Computed values

* tetragonal LaOCl [P4/nmm]: r2SCAN+rVV10 magnetic moment 0.00 μB/formula unit
* Pd5InSb [P4/mmm]: PBE total spin moment per formula unit 0.00 μB
* tetragonal TiAuCd3 [P4/nmm]: r2SCAN+rVV10 magnetic moment 0.00 μB per formula unit
* orthorhombic CsInH2 [Cmcm]: r2SCAN magnetic moment 0.00 μB/formula unit
* hexagonal CsCa2Cu9As5 [P-6m2]: r2SCAN total spin moment 0.00 μB per formula unit
* rhombohedral LiTl2MoCl6 [R-3m]: r2SCAN+U+rVV10 magnetic moment 0.00 μB/formula unit
* monoclinic Si2(CN2)N2 [C2]: r2SCAN+rVV10 net moment per formula unit 0.00 μB
* triclinic Bi24O37 [P1]: r2SCAN magnetic moment 0.00 μB per formula unit
* orthorhombic MgMnZn6 [Amm2]: PBEsol (remark: another spin order may be lower) net moment 2.69 μB per formula unit
* tetragonal TiTaO4 [P-4m2]: LAK (remark: another spin order may be lower) magnetic moment 0.99 μB per formula unit
* cubic PtFe [Pm-3m]: MS2 (remark: not the ground state) magnetic moment per formula unit 3.43 μB
* L11 PtCo [R-3m]: LDA magnetic moment per formula unit 2.06 μB
* W2Te3Se [Cmce]: r2SCAN+rVV10 total spin moment 0.00 μB/formula unit
* monoclinic Sr3Y2Sb4 [C2/c]: r2SCAN magnetic moment per formula unit 0.00 μB
* cubic Ti2WIn [Fm-3m]: r2SCAN total magnetic moment 0.00 μB/formula unit
* rhombohedral Zn4TeSe3 [R3m]: HSEsol magnetic moment per formula unit 0.00 μB
* CuFeO2 [I41/amd]: r2SCAN+U magnetic moment 0.00 μB/formula unit
* cubic LiOH [P2_13]: r2SCAN magnetic moment 0.00 μB/formula unit
* orthorhombic CsZnMoF6 [Imma]: r2SCAN+U (remark: the magnetic order is undecided) total magnetic moment per formula unit 3.00 μB
* gamma-TiCu [P4/nmm]: r2SCAN magnetic moment 0.00 μB per formula unit
* orthorhombic Ag5SbS4 [Cmc2_1]: r2SCAN net magnetic moment per formula unit 0.00 μB
* cubic Mn2Ni2OF6 [Fd-3m]: r2SCAN magnetic moment per formula unit 0.00 μB
* CaFeAsF [P4/nmm]: r2SCAN magnetic moment per formula unit 0.00 μB
* orthorhombic BiMnO3 [Pna2_1]: r2SCAN magnetic moment 4.0 μB per formula unit